According to r²SCAN+D3(BJ), W2Re2S7Se [P3m1] has a unit cell volume of 217.1 Å³ and a number of formula units Z of 1.
According to r²SCAN, HfTa5C6 [P-3m1, #164] has a unit cell volume (Z = 1) of 135.7 Å³.